Calculated properties

When AlHf3Sc2 [Cmmm] is calculated with r²SCAN, the abs(C_Q) for Al is 2.28 MHz and the highest Al NQR frequency is 0.683 MHz.
We ran HSE on iridium tetrafluoride [Fdd2] and found that its high-frequency relative permittivity is 2.96, its refractive index n is 1.72, its linear birefringence is 0.153, its sub-bandgap reflectance is 0.070 and its electronic polarizability is 6.04 Å³ per formula unit.
We ran PET-OMat, harmonic, on a structure that the potential relaxed and DFT didn't on MgNi2Bi [Cmcm] and found that its wavenumber of the lowest-lying q = 0 optical phonon computed with an ML potential (negative for an unstable mode) is 49 cm-1, its maximum phonon frequency at Γ from a machine-learned interatomic potential (no NAC) is 280 cm-1, its lowest cell-doubling zone-boundary phonon frequency (MLIP, imaginary modes shown as negative) is 19 cm-1, its most negative phonon frequency (MLIP, 0 if no imaginary modes) is 0 cm-1, its highest phonon frequency from a machine-learned interatomic potential is 284 cm-1 and its ⟨ω_ph⟩ (ML potential) is 154 cm-1.
When ZnSb2O3Br2 [P-1] is calculated with r2SCAN+rVV10, the E_form is -1.31 eV atom⁻¹.
We ran r²SCAN on Ca3Mg2Al [P4/mmm] and found that its σ_abs/V for a small spherical nanoparticle in water at λ = 400–700 nm is 29 μm²/μm³ and its σ_abs/V for a small spherical nanoparticle in water at λ = 700–1350 nm is 7.4 μm²/μm³.
We ran r2SCAN+rVV10 on Cs3RbCl4 [Cmmm] and found that its hole effective mass along [100] is 2.1 m₀, its hole effective mass along c is 2.2 m₀ and its effective hole mass parallel to b is 3.5 m₀.
When Ge incorporated on the Si sublattice (Ge_{Si}) in NbNi9Si2 [P4/mmm] (1 in 8) is calculated with PET-OMat-S (machine-learned potential), the substitutional energy is 0.63 eV.
When a-Si0.38B0.34Al0.28O1.69 is calculated with r2SCAN+rVV10 (remark: a learned potential made the glass), the material density is 2.188 g/cm^3, the tensile modulus is 54.524 GPa, the average coordination number of the cations is 3.716, the average nearest-neighbor bond length is 1.596 Å and the formation energy is -2.844 eV atom⁻¹.
We ran G0W0+BSE on O6ScY3 [R-3] and found that its E_b (lowest direct exciton) is 0.789 eV, its energy of the first bright exciton is 5.965 eV and its index of refraction at 589 nm (excitons included) is 1.937.
We ran r²SCAN on Ca0.64Ti0.26La0.1 metallic glass (remark: a learned potential made the glass; the alloy has partly unmixed) and found that its material density is 2.40 g/cm^3.
When CuIn2SSe3 [P1] is calculated with r2SCAN+rVV10, the hyperbolic bandwidth is 0.00 eV and the average interband ε₂ between 800 and 2500 nm is 4.8.
We ran r²SCAN on the (110) surface of MnCoAl2 [P4/mmm] (ending in half a plane of Al over MnCo) and found that its displacement of surface aluminum atoms away from the middle of the slab is -0.08 Å.
We ran HSE on L12 CdPt3 and found that its lowest zone-center optical phonon frequency (negative if imaginary) is 115.0 cm-1.
When CuFSeSr [P4/nmm] is calculated with r²SCAN, the rms atomic displacement of strontium per Cartesian direction at 298 K is 0.093 Å, the rms atomic displacement of copper per Cartesian direction at 298 K is 0.162 Å, the rms atomic displacement of selenium per Cartesian direction at 298 K is 0.104 Å and the rms atomic displacement of fluorine per Cartesian direction at 298 K is 0.101 Å.
When Ca3ScTe6Y2 [C2/m] is calculated with r2SCAN+rVV10, the zz component of the Y electric-field-gradient tensor in its principal axis system is -0.50 ×10²¹ V/m², the electric field gradient asymmetry η at the yttrium nucleus is 0.01, the zz component of the Sc electric-field-gradient tensor in its principal axis system is -0.41 ×10²¹ V/m², the electric field gradient asymmetry η at the scandium nucleus is 0.19, the abs(C_Q) for Sc is 2.20 MHz and the highest Sc NQR frequency is 0.470 MHz.
We ran HSE06+SOC on electrons in BaZnTe2O7 [Ama2] and found that its Seebeck coefficient (1e+18 cm⁻³ doping, 900 K) is -685 μV/K, its Seebeck coefficient (1e+19 cm⁻³ doping, 900 K) is -486 μV/K, its Seebeck coefficient (1e+20 cm⁻³ doping, 900 K) is -287 μV/K and its Seebeck coefficient (1e+21 cm⁻³ doping, 900 K) is -87 μV/K.